Computed values

G0W0@r2SCAN predicts that Mg$_4$HfN$_4$ in Cmcm has a G₀W₀ onset energy for fast impact ionization by hot electrons of 8.2 eV, a one-shot GW band gap adopted for the impact-ionization rate calculation of 3.23 eV, a G0W0 onset energy for rapid impact ionization by hot holes of 12.5 eV and a hot-electron lifetime 15 eV above the conduction band edge (G0W0) of 0.78 fs.